Simulation summary

| crystal | space group | system | lab value | theory | remark | result |
|---|---|---|---|---|---|---|
| OTi$_3$Zn | Cmcm | - | - | derived from r²SCAN and from the RPA on formation and cohesion (on r²SCAN's orbitals) | - | excess of the RPA's formation energy over the functional's 0.063 eV per atom |
| BaNaPb$_4$Pt$_2$ | Amm2 | - | - | r2SCAN meta-GGA | - | mean Bader charge (Na) 0.83 e; mean Bader charge (Ba) 1.25 e; mean Bader charge (Pt) -1.12 e; mean Bader charge (Pb) 0.04 e |
| NaCa3AlAs2Se2 | P2/m | (001) surface | - | r²SCAN+rVV10 | - | surface energy 0.56 J/m² |
| UGa3 | Pm-3m | - | - | r2SCAN meta-GGA | - | states at the Fermi level 0.41 per eV per atom |
| AgCr$_2$Pt$_9$ | P4/mmm | - | - | r2SCAN meta-GGA | - | magnetic moment 0.00 μB per atom |
| chalcopyrite copper aluminium diselenide | I$\bar{4}$2d | [001] axis strained uniaxially by +1% | unstrained CuAlSe2 (chalcopyrite, I-42d): band gap 2.65 eV (110 K) | r²SCAN0 | doubtful: the differences between the cells may be largely numerical noise or rounding | calculated band gap 3.27 eV |
| AlCOSc | P6$_3$mc | free holes | - | r²SCAN + SOC | - | highest power factor over relaxation time (300 K) 12 ×10¹⁰ W/(m K² s); highest power factor over relaxation time (600 K) 35 ×10¹⁰ W/(m K² s); highest power factor over relaxation time (900 K) 58 ×10¹⁰ W/(m K² s) |
| Ti2GeSe | Pmma | - | - | r²SCAN+rVV10 | - | magnetic moment 0.00 μB per atom |
| AgH$_5$O$_9$S$_2$ | P2$_1$/c | - | - | r²SCAN+rVV10 | - | field gradient Vzz (Ag) 5.07 ×10²¹ V/m²; field gradient's asymmetry (Ag) 0.67 |
| MoN on CdTe(001) | - | - | - | r²SCAN with HSE06 band edges | this method failed a lab check: a barrier's change between two contacts on one III–V crystal; this method failed a lab check: a barrier's change between two nitrides or other such compounds on Si or Ge | electron barrier 0.48 eV; hole barrier 0.76 eV |
| Fr2CrVS4 | Fddd | - | - | r²SCAN+rVV10 | - | mean Bader basin volume (Fr) 42.6 Å³; mean Bader basin volume (Cr) 12.4 Å³; mean Bader basin volume (V) 10.7 Å³; mean Bader basin volume (S) 34.4 Å³ |
| CuZnFe4O8 | R3m | - | - | r²SCAN+U | - | energy above hull 41 meV/atom; density 5.37 g/cm³ |